Computed values

## In₃GaN₃Sb in Pm
r2SCAN results
remark: without LO-TO splitting
top zone-centre optical mode: 642 1/cm

## CaAg₄Sb₂ in R3̄m
PET-OMAD-S (machine-learned potential) results
remark: without LO-TO splitting
top zone-centre optical mode: 170 1/cm

## Ag₂ZnHfTe₄ in I4̄
PBEsol results
remark: without LO-TO splitting
top zone-centre optical mode: 186 1/cm

## Co₃Ag in P6̄m2
r2SCAN results
remark: without LO-TO splitting
top zone-centre optical mode: 292 1/cm

## TaMo₈ in I4/mmm
PET-MAD-S 1.6 (machine-learned potential) results
remark: without LO-TO splitting
top zone-centre optical mode: 231 1/cm

## GeBiTe₃ in R3̄, +1.5% uniaxial strain parallel to [11̄00]
r2SCAN+D3(BJ) results
remark: without LO-TO splitting
top zone-centre optical mode: 289 1/cm

## AlGaN₂ in R3m, -0.8% biaxial strain parallel to (0001)
PBEsol results
remark: without LO-TO splitting
top zone-centre optical mode: 784 1/cm

## C8H12MnN2O4S in Pmc21
r2SCAN+rVV10 results
remark: without LO-TO splitting
top zone-centre optical mode: 3505 1/cm

## Sc₃Al₂N₅ in I4/mmm
PBEsol results
remark: without LO-TO splitting
top zone-centre optical mode: 787 1/cm

## Ba₈SrB₆N₁₂ in Pm3̄m
r2SCAN results
remark: has imaginary modes; without LO-TO splitting
top zone-centre optical mode: 1714 1/cm

## GaAlSe₃ in Cc
r2SCAN+rVV10 results
remark: without LO-TO splitting
top zone-centre optical mode: 407 1/cm

## SmNiIn in P6̄2m
r2SCAN results
remark: without LO-TO splitting
top zone-centre optical mode: 193 1/cm

## BiO2 in P42/mnm
r2SCAN results
remark: has imaginary modes; without LO-TO splitting
top zone-centre optical mode: 449 1/cm

## YBO₃ in R3̄c
r2SCAN results
remark: without LO-TO splitting
top zone-centre optical mode: 1242 1/cm

## Cd₅OSe₄ in I4̄m2
PBEsol results
remark: without LO-TO splitting
top zone-centre optical mode: 340 1/cm

## Y2C3N6 in C2/m, -3% biaxial strain in the (001) plane
PET-OMAD-S (machine-learned potential) results
remark: without LO-TO splitting
top zone-centre optical mode: 2109 1/cm